We ran DFT (PBEsol) on FH2Na3 in I4/mmm, tetragonal and found that its unit cell volume is 158.3 Å³ and its number of formula units Z is 2.
When AgAuZr2 in Pmm2, orthorhombic is calculated with PET-OMat-S (machine-learned potential), the unit cell volume is 79.33 Å³ and the number of formula units Z is 1.
We ran DFT (r2SCAN) on Cu2GeSe4Zn in C2, monoclinic and found that its unit cell volume is 349.1 Å³ and its number of atoms in the cell is 16.
When CdHgSe7Zn5 in R3m, rhombohedral is calculated with MACE-MPA-0+D3(BJ) (machine-learned potential), the unit cell volume (hexagonal axes) is 1029 Å³, the number of formula units Z is 3 and the volume per atom is 24.50 Å³.
We ran DFT (PBEsol) on B2CaRh2 in Fddd, orthorhombic and found that its unit cell volume (40 atoms) is 565.8 Å³.
When BaO in Cmcm, orthorhombic is calculated with DFT (r2SCAN), the unit cell volume (16 atoms) is 365.4 Å³ and the volume per atom is 22.84 Å³.
We ran hybrid DFT (HSE06) on B6P in R-3m, rhombohedral and found that its unit cell volume (hexagonal axes, Z = 6) is 363.7 Å³.
When BrIrSe in C2/m, monoclinic is calculated with r2SCAN+D4, the unit cell volume is 275.4 Å³, the number of atoms in the cell is 12 and the volume per atom is 22.95 Å³.
We ran DFT (r2SCAN) on GaInSrZn2 in I4mm, tetragonal and found that its unit cell volume (Z = 2) is 220.9 Å³.
When Co3Ga4Mn in P4/mmm, tetragonal is calculated with DFT (PBEsol), the unit cell volume is 94.17 Å³ and the number of atoms in the cell is 8.
When HgMgSe2 in R3m, rhombohedral is calculated with vdW-DF-C09, the unit cell volume (hexagonal axes) is 335.0 Å³, the number of formula units Z is 3 and the volume per atom is 27.92 Å³.
When ClNPb2 in R-3m, rhombohedral is calculated with DFT (PBE), the unit cell volume (hexagonal axes) is 276.8 Å³, the number of formula units Z is 3 and the volume per atom is 23.07 Å³.